Computed values

According to PBEsol, In3AgSn (Cm) has a unit-cell volume (Z = 2) of 237.7 Å³.

According to PBEsol, CoB (#194) has a unit cell volume of 31.79 Å³ and a number of formula units Z of 2.

According to PBEsol, TlIn₃Sb₄ (#156) has a volume of the unit cell of 281.1 Å³ and a number of atoms in the cell of 8.

According to rev-vdW-DF2, 3R-TaSe₂ has a conventional cell volume (hexagonal axes) of 200.2 Å³ and a number of atoms in the cell of 9.

At the PET-MAD-S 1.6 (machine-learned potential) level, Rb2ZrClI4Br (I4mm) shows a unit cell volume (18 atoms) of 718.2 Å³.

At the LDA level, La₂Ni₂In (#127) shows a unit cell volume of 210.4 Å³, a number of atoms in the cell of 10 and a volume per atom of 21.04 Å³.

At the CHGNet 0.3.0 (machine-learned potential) level, Ag₃Sn (#139) shows a cell volume (8 atoms) of 155.9 Å³.

According to PET-OMat-S (machine-learned potential), ZrSi₂CGe₂ (#44) has a unit cell volume (12 atoms) of 226.5 Å³ and a volume per atom of 18.88 Å³.

At the r2SCAN level, La4RuAl (C2/c) shows a cell volume V of 727.4 Å³ and a number of atoms in the cell of 24.

According to PBEsol, Al (Fm-3m) has a volume of the conventional unit cell of 64.93 Å³ and a number of atoms in the cell of 4.

At the PET-OMat-S (machine-learned potential) level, Al₃InSb₄ (#221) shows a unit cell volume (8 atoms) of 201.7 Å³.

According to PBE, InAl₃AsPSb₂ (#25) has a unit cell volume of 218.9 Å³ and a number of formula units Z of 1.

At the PET-OMat-S (machine-learned potential) level, WSi₃O₈ (#12) shows a cell volume V (Z = 2) of 216.7 Å³.

According to MACE-MPA-0+D3(BJ) (machine-learned potential), Cs4Ag2AsP (Amm2) has a cell volume V of 547.5 Å³ and a number of formula units Z of 2.

At the PET-OMat-S (machine-learned potential) level, SrZrPI (R3m) shows a unit-cell volume (hexagonal axes) of 330.5 Å³ and a number of atoms in the cell of 12.

At the r2SCAN+rVV10 level, MgZr (P63/mmc) shows a volume of the conventional unit cell (Z = 2) of 89.40 Å³.